At the r2SCAN + spin-orbit coupling level, NaTlCeS3 (sodium thallium cerium sulfide) (P2_1/m) shows a VB spin splitting of 0.00 meV, a spin-splitting coefficient αVB of 0.00 eV Å, a conduction-band spin splitting of 0.00 meV and a conduction band spin splitting parameter αc of 0.00 eV Å.
At the r2SCAN + spin-orbit coupling level, C22H16N6O10Zn (P-1) shows a VB spin splitting of 0.00 meV, a spin-splitting coefficient αVB of 0.00 eV Å, a conduction-band spin splitting of 0.00 meV and a conduction band spin splitting parameter αc of 0.00 eV Å.
According to r2SCAN + spin-orbit coupling, C12H22CaO14 (C2) has a VB spin splitting of 0.00 meV and a conduction-band spin splitting of 0.00 meV.
According to r2SCAN + spin-orbit coupling, Pb2In(PO4)(P2O7) (P2_1/c) has a VB spin splitting of 0.00 meV, a spin-splitting coefficient αVB of 0.00 eV Å, a conduction-band spin splitting of 0.00 meV and a conduction band spin splitting parameter αc of 0.00 eV Å.
At the r2SCAN + spin-orbit coupling level, IrSiTe (P2_1/c) shows a VB spin splitting of 0.00 meV, a spin-splitting coefficient αVB of 0.00 eV Å, a conduction-band spin splitting of 0.00 meV and a conduction band spin splitting parameter αc of 0.00 eV Å.
According to r2SCAN + spin-orbit coupling, HS2IO8 (P2_1/c) has a VB spin splitting of 0.00 meV, a spin-splitting coefficient αVB of 0.00 eV Å, a conduction-band spin splitting of 0.00 meV and a conduction band spin splitting parameter αc of 0.00 eV Å.
According to r2SCAN + spin-orbit coupling, BaMgB2O5 (P2_1/c) has a VB spin splitting of 0.00 meV, a spin-splitting coefficient αVB of 0.00 eV Å, a conduction-band spin splitting of 0.00 meV and a conduction band spin splitting parameter αc of 0.00 eV Å.
According to r2SCAN + spin-orbit coupling, KAg2Zn2Cl7 (potassium silver zinc chloride) (R32) has a VB spin splitting of 0.00 meV and a conduction-band spin splitting of 0.00 meV.